Formula, Symmetry, System, Functional, Remark, Result
cubic Br3 Ca2 F1, "Pn-3m, #224", -, PET-MAD-S 1.6 (machine-learned potential), -, formation energy from the elements -2.60 eV per atom
cubic Co24 Mn5, "I-43m, #217", -, DFT-r2SCAN, -, total magnetic moment per atom 2.14 μB/atom
rhombohedral Mg5 Sr2 Zn12, "R-3m, #166", -, DFT-r2SCAN, -, L* 88; CIELAB red-green coordinate a* 1; CIELAB b* 2; CIELAB chroma 2
monoclinic Au6 Pd3 Ti2, "C2/m, #12", -, DFT-r2SCAN, -, L* 80; CIELAB red-green coordinate a* 0.00; CIELAB b* -6; CIELAB chroma 6
monoclinic Mg2 N3 Ta1, "C2/m, #12", electrons in the conduction band, r²SCAN + spin-orbit coupling, -, "Seebeck coefficient (1e+18 cm⁻³ doping, 900 K) -594 μV/K; Seebeck coefficient (1e+19 cm⁻³ doping, 900 K) -398 μV/K; Seebeck coefficient (1e+20 cm⁻³ doping, 900 K) -224 μV/K; Seebeck coefficient (1e+21 cm⁻³ doping, 900 K) -106 μV/K"
monoclinic Cu1 Hg1 K1 S2, "P2/c, #13", -, r²SCAN+rVV10, -, effective mass of electrons 0.52 m₀
B6O, R-3m, "(10-11) surface, ending in O over 2 B, from the bulk band edges", DFT-r2SCAN, -, VBM depth below vacuum 6.32 eV
amorphous La0.8Ti0.2O1.6 on GaN, -, -, r²SCAN with hybrid band edges, a learned potential made the glass, hole barrier height 0.466 eV
cubic Li1 Pb1 Rh1 Zr1, "F-43m, #216", -, DFT-PBEsol, -, formation energy from the elements -0.56 eV per atom
tetragonal In1 Nb1 Zr2, "P4/mmm, #123", -, DFT-r2SCAN, -, interband ε2 at 3 eV 20; interband ε2 at 5 eV 11
orthorhombic Al5 P3 Sb2, "Imm2, #44", -, DFT-PBEsol, -, vL (polycrystal) 6.036 km/s; transverse acoustic velocity vT in polycrystalline form 3.368 km/s; elastic-constant Debye temperature TD 389.5 K
orthorhombic O3 Sr1 Zr1, "Cmcm, #63", +1.8% shear strain between [100] and [001], DFT-PBEsol, -, E(ε) − E(0) 1.145 meV atom⁻¹; tangential stress 1.497 GPa